First-principles data

- trigonal V2MnAg2BaO8 in P-3, no. 147: r2SCAN+U D_calc 5.43 g/cm^3, E_compound − E_competing phases 8 meV atom⁻¹
- orthorhombic V3HBr5 in Cmcm, no. 63: r2SCAN+U+rVV10 D_calc 4.24 g/cm^3, E_compound − E_competing phases 101 meV atom⁻¹